crystal; space group; method; result
cubic double perovskite Pb2ScNbO6; -; LAK; cell volume (40 atoms) 558.9 Å³
HfZrC2; Pmmn; r²SCAN; "cell volume 102.2 Å³; number of atoms in the cell 8"
AgZn8Ga6; R-3; r²SCAN; "cell volume (hexagonal axes, 45 atoms) 759.2 Å³; volume per atom 16.87 Å³"
SnGeO2; Cmc21; vdW-DF-cx; "cell volume 255.5 Å³; number of formula units Z 4; volume per atom 15.97 Å³"
NbTaC2; P4/mmm; GGA-PBEsol; "cell volume 43.94 Å³; number of formula units Z 1; volume per atom 10.98 Å³"
BaAg3Au2; P6/mmm; r²SCAN; "cell volume 135.0 Å³; number of atoms in the cell 6; volume per atom 22.50 Å³"
Ti2Pd2Co2ZnAl; P-4m2; r2SCAN+rVV10; cell volume (Z = 1) 106.1 Å³
Be3CdSe2Te2; R3m; r2SCAN+SOC; "cell volume (hexagonal axes) 544.3 Å³; number of formula units Z 3; volume per atom 22.68 Å³"